First-principles data

r2SCAN gives Mn$_{2}$NiZnN (space group P4/mmm) a nitrogen 2p occupation number per atom of 4.4 and a barycentre of the filled part of the N 2p band referenced to the Fermi energy of -6.45 eV.
r2SCAN+U predicts that Ba$_{7}$Mn$_{8}$V$_{2}$O$_{10}$F$_{23}$ (space group Cmmm) has an oxygen 2p occupation number per atom of 5.0, a barycentre of the filled part of the O 2p band referenced to the Fermi energy of -3.98 eV, a fluorine 2p occupation number per atom of 5.7 and a barycentre of the filled part of the F 2p band referenced to the Fermi energy of -5.06 eV.
r2SCAN predicts that Sc$_{3}$Rh$_{2}$Ga$_{3}$Ge (space group P-62m) has a gallium 4p occupation number per atom of 2.2, a barycentre of the filled part of the Ga 4p band referenced to the Fermi energy of -3.19 eV, a germanium 4s occupation number per atom of 1.3, a barycentre of the filled part of the Ge 4s band referenced to the Fermi energy of -8.92 eV, a germanium 4p occupation number per atom of 2.9 and a barycentre of the filled part of the Ge 4p band referenced to the Fermi energy of -3.86 eV.
r2SCAN gives ScHf$_{2}$Co (space group Pnma) a scandium 3d occupation number per atom of 1.8, a barycentre of the filled part of the Sc 3d band referenced to the Fermi energy of -1.53 eV, a hafnium 5d occupation number per atom of 3.1, a barycentre of the filled part of the Hf 5d band referenced to the Fermi energy of -1.83 eV, a cobalt 3d occupation number per atom of 7.9 and a barycentre of the filled part of the Co 3d band referenced to the Fermi energy of -2.04 eV.
r2SCAN gives AgIn$_{2}$Ga$_{9}$ (space group P4/mmm) a silver 4d occupation number per atom of 9.7, a barycentre of the filled part of the Ag 4d band referenced to the Fermi energy of -5.62 eV, an indium 5s occupation number per atom of 1.2, a barycentre of the filled part of the In 5s band referenced to the Fermi energy of -4.54 eV, an indium 5p occupation number per atom of 1.6 and a barycentre of the filled part of the In 5p band referenced to the Fermi energy of -3.81 eV.
r2SCAN gives La2Pt4GaSn3 (space group P-4m2) a tin 5p occupation number per atom of 2.7 and a barycentre of the filled part of the Sn 5p band referenced to the Fermi energy of -3.41 eV.
r2SCAN gives Y2Co4AlGe3 (space group P-4m2) a germanium 4s occupation number per atom of 1.4, a barycentre of the filled part of the Ge 4s band referenced to the Fermi energy of -9.27 eV, a germanium 4p occupation number per atom of 3.1 and a barycentre of the filled part of the Ge 4p band referenced to the Fermi energy of -3.46 eV.
r2SCAN predicts that AgIn$_{2}$SbO$_{6}$ (space group R3) has a silver 4d occupation number per atom of 9.9, a VBM-referenced center of mass of the occupied Ag 4d partial DOS of -1.33 eV, an indium 5s occupation number per atom of 0.6, a VBM-referenced center of mass of the occupied In 5s partial DOS of -5.89 eV, an indium 5p occupation number per atom of 0.7 and a VBM-referenced center of mass of the occupied In 5p partial DOS of -4.15 eV.
r2SCAN predicts that BaCaLa$_{2}$Ru (space group P4/mmm) has a barium 5p occupation number per atom of 5.9, a barycentre of the filled part of the Ba 5p band referenced to the Fermi energy of -14.44 eV, a lanthanum 5d occupation number per atom of 2.4, a barycentre of the filled part of the La 5d band referenced to the Fermi energy of -1.45 eV, a lanthanum 4f occupation number per atom of 0.2 and a barycentre of the filled part of the La 4f band referenced to the Fermi energy of -1.48 eV.
r2SCAN predicts that AgIn$_{4}$Ga$_{5}$ (space group C2) has a silver 4d occupation number per atom of 9.7, a barycentre of the filled part of the Ag 4d band referenced to the Fermi energy of -5.51 eV, an indium 5s occupation number per atom of 1.2, a barycentre of the filled part of the In 5s band referenced to the Fermi energy of -4.83 eV, an indium 5p occupation number per atom of 1.7 and a barycentre of the filled part of the In 5p band referenced to the Fermi energy of -3.78 eV.
r2SCAN+rVV10 predicts that La4SiSbSe2 (space group P2/m) has a lanthanum 5d occupation number per atom of 2.0, a barycentre of the filled part of the La 5d band referenced to the Fermi energy of -2.66 eV, a lanthanum 4f occupation number per atom of 0.2, a barycentre of the filled part of the La 4f band referenced to the Fermi energy of -1.97 eV, a silicon 3p occupation number per atom of 3.1 and a barycentre of the filled part of the Si 3p band referenced to the Fermi energy of -1.26 eV.
r2SCAN gives MnCoAs (space group P-62m) an arsenic 4p occupation number per atom of 4.0 and a barycentre of the filled part of the As 4p band referenced to the Fermi energy of -5.28 eV.